First-principles data

At the DFT (r2SCAN) level, barium bismuth palladium oxide (Ba₃BiPd₂O₉) (C2/c) shows a Bader volume averaged over Ba sites of 22.8 Å3, a Bader volume averaged over Bi sites of 13.2 Å3, a Bader volume averaged over Pd sites of 11.0 Å3 and a Bader volume averaged over O sites of 13.0 Å3.

According to DFT (r2SCAN), SrY2O4 (Pnma) (at 300 K) has a median phonon mean free path for heat conduction of 19 nm, a median velocity of the phonons responsible for heat conduction of 3.1 km/s and a median lifetime of the phonons responsible for heat conduction of 5.8 ps.

At the DFT (PBEsol) level, strontium platinum oxide (Sr₂PtO₄) (Cmmm) (remark: doubtful) shows a mean clamped-ion dielectric constant of 4.345 and a long-wavelength refractive index n_∞ averaged over polarisation directions of 2.085.

According to r2SCAN+rVV10, barium strontium yttrium selenide (Ba₂SrYSe₄) (P2/m) has an elastic constant C46 of 16.5 GPa.

According to r2SCAN+D3(BJ), palladium lead sulfide (PdPbS₄) (C2/m) has a theoretical band gap of 0.20 eV.

At the DFT (r2SCAN) level, Tb2OSeF2 (P63/m) shows an averaged Tb self-IFC of 201 N/m, an averaged O self-IFC of 183 N/m, an averaged Se self-IFC of 111 N/m and an averaged F self-IFC of 103 N/m.

According to r2SCAN+U, rubidium lithium cerium bromide (RbLi₂CeBr₆) (R3̄) has an E above hull of 31 meV/atom and a density of 3.31 g/cm³.

At the r2SCAN+U level, manganese gallium tungsten oxide (MnGa₂WO₈) (Cmmm) shows a ratio of bulk to shear moduli (K/G) of 1.91, a longitudinal sound velocity v_L of 7.16 km/s, a shear wave velocity of 3.98 km/s, an average speed of sound of 4.43 km/s, a T_Debye of 608 K and a minimum lattice thermal conductivity κ_min of 1.8 W/m-K.